| formula | space group | theory | result |
|---|---|---|---|
| tetragonal Ga3RhTi4 | P4/mmm, tetragonal | r2SCAN | interband ε_2 at 3 eV 14; interband ε_2 at 5 eV 10 |
| SrAc2HfO6 | R3 | r2SCAN | hole effective mass in the ab plane 2.6 m₀; m_h* along c 11 m₀ |
| orthorhombic Al3Ca4Sn | Pmm2, orthorhombic | r2SCAN | B_0 38 GPa |
| tetragonal As3AuNi4Y2 | P-4m2, tetragonal | r2SCAN | worst-axis ρ_0λ 25.7 ×10⁻¹⁶ Ω m² |